Crystal & Symmetry & System & Theory & Remark & Result & observed \\
\hline
C8H4ClNO2 & Pna21 & - & r²SCAN+rVV10 & - & mean Bader basin volume (C) 8.8 Å³; mean Bader basin volume (H) 5.3 Å³; mean Bader basin volume (O) 17.0 Å³; mean Bader basin volume (N) 14.1 Å³; mean Bader basin volume (Cl) 30.1 Å³ & - \\
Ho2O2(CN2) & P-3m1 & - & DFT-r2SCAN & - & rms displacement along one axis at 0 K (Ho) 0.029 Å; rms displacement along one axis at 0 K (C) 0.057 Å; rms displacement along one axis at 0 K (O) 0.052 Å; rms displacement along one axis at 0 K (N) 0.063 Å & - \\
Ca4ZnCoSi4O14 & P-4 & - & r²SCAN+U & without LO-TO splitting & top optical phonon 1026 cm⁻¹ & - \\
potassium antimonide (K3Sb) & P63/mmc & - & r²SCAN+rVV10 & - & bulk over shear modulus 1.80; longitudinal sound speed 3.20 km/s; transverse sound speed 1.81 km/s; mean sound speed 2.01 km/s; Debye temperature 172 K; minimum lattice thermal conductivity 0.31 W/(m K) & - \\
rock-salt rubidium bromide & Fm-3m & structure from r2SCAN with the rVV10 vdW correction & DD-r²SCANH with spin-orbit coupling & - & theoretical band gap 7.38 eV & band gap = 7.2 eV (NaCl structure) \\
CaRuVO6 & P-31c & - & r²SCAN shifted to the HSE06 gap & - & refractive index at long wavelengths 2.49; electronic permittivity 6.19; refractive index at 589 nm 2.77; birefringence at long wavelengths 0.405; birefringence at 589 nm 0.630; onset of direct absorption at 1 per μm 2.50 eV & - \\
Sc6Ir5Ga & Immm & - & DFT-r2SCAN & - & states at the Fermi level per eV per atom of its element (Sc 3d) 0.093; states at the Fermi level per eV per atom of its element (Ir 5d) 0.17; states at the Fermi level per eV per atom of its element (Ga 4s) 0.066; states at the Fermi level per eV per atom of its element (Ga 4p) 0.19 & - \\
Ca2LaNi4Ga2 & C2/m & - & DFT-r2SCAN & - & plasma frequency 3.45 eV; rms Fermi velocity 3.75 ×10⁵ m/s; resistivity times mean free path 17.1 ×10⁻¹⁶ Ω m²; lowest plasma frequency 2.52 eV; highest plasma frequency 4.54 eV; resistivity times mean free path along best axis 11.3 ×10⁻¹⁶ Ω m² & - \\
Y6BTe5 & C2/m & - & r²SCAN+rVV10 & - & mean Bader charge (Y) 1.66 e; mean Bader charge (B) -2.62 e; mean Bader charge (Te) -1.47 e & - \\
BaGaSb3 & Cc & - & r²SCAN+rVV10 & - & bulk over shear modulus 2.85; longitudinal sound speed 2.91 km/s; transverse sound speed 1.42 km/s; mean sound speed 1.60 km/s; Debye temperature 147 K; minimum lattice thermal conductivity 0.31 W/(m K) & - \\
CuGaSeS & Cc & - & DFT-r2SCAN & signs depend on the cell's orientation & second-harmonic coefficient (d31) -34.8 pm/V; second-harmonic coefficient (d32) 31.3 pm/V; second-harmonic coefficient (d13) -15.6 pm/V; second-harmonic coefficient (d11) -13.3 pm/V; second-harmonic coefficient (d12) -5.72 pm/V; second-harmonic coefficient (d33) -3.00 pm/V & - \\
FrTl3Cl4 & Cmmm & - & r²SCAN+rVV10 & - & nearest neighbours (Tl–Cl) 3.15 Å; nearest neighbours (Fr–Cl) 3.39 Å & - \\
Y3Rh2PdSn3 & P-62m & 119Sn Mössbauer resonance & DFT-r2SCAN & - & isomer shift against CaSnO3 or SnO2 (Sn) 1.73 mm/s; quadrupole splitting (Sn) 1.15 mm/s; field gradient Vzz (Sn) -13.8 ×10²¹ V/m²; field gradient's asymmetry (Sn) 0.19 & - \\
PtSn(10-10) grown on TaN(10-11) [P-6m2] & - & - & r²SCAN+rVV10 & - & work of separation 3.04 J/m²; shortest distance across 2.62 Å; contact potential 0.226 eV & - \\
Ba2(H2PO3)2(C2O4) & C2/c & - & r²SCAN+rVV10 & - & bulk over shear modulus 2.48; longitudinal sound speed 4.76 km/s; transverse sound speed 2.44 km/s; mean sound speed 2.73 km/s; Debye temperature 353 K; minimum lattice thermal conductivity 1.0 W/(m K) & - \\
Hf5Sb3As & P63/mcm & - & DFT-r2SCAN & - & density 11.93 g/cm³; cohesive energy 5.37 eV/atom; states at Fermi level 0.57 per eV per atom & - \\
Sr6NiRu2O12 & C2/m & for T = 600 K & r²SCAN+U & - & frequency below which heat is carried in 100 nm grains (50%) 66 cm-1; frequency below which heat is carried in 100 nm grains (90%) 383 cm-1 & - \\
Bi3GaS6 & Cmc21 & S on Ga's site & DFT-HSE06 & - & transition level above valence band (+3/+1) 1.09 eV; transition level below conduction band (+3/+1) 1.05 eV; transition level above valence band (+1/-1) 1.09 eV; transition level below conduction band (+1/-1) 1.05 eV & - \\
La2InBi4 & P-4m2 & - & r²SCAN+rVV10 & - & plasma frequency 4.09 eV; rms Fermi velocity 8.79 ×10⁵ m/s; resistivity times mean free path 29.1 ×10⁻¹⁶ Ω m²; lowest plasma frequency 1.27 eV; highest plasma frequency 4.93 eV; resistivity times mean free path along best axis 20.8 ×10⁻¹⁶ Ω m² & - \\
crystalline Nb3MoC4 on amorphous HfO2 with 7 O/nm² between them & - & - & r²SCAN with HSE06 band edges & a learned potential made the glass; doubtful & hole barrier 3.331 eV & - \\
FrTlBr2 & R-3m & - & r²SCAN+rVV10 & - & hole mass (in the ab plane) 1.7 m_e; hole mass (along c) 2.1 m_e & - \\
Cs3SbS3 & P213 & - & r²SCAN+rVV10 & - & bulk modulus 15 GPa & - \\
stannum indium sulfide (In4SnS8) & R3m & - & DFT-r2SCAN & - & nearest neighbours (In–S) 2.47 Å; nearest neighbours (Sn–S) 2.50 Å & - \\
FeIr2Pt & I-4m2 & - & DFT-r2SCAN & - & wavelength (dip in reflectance) 700 nm; reflectance (dip in reflectance) 65 % & - \\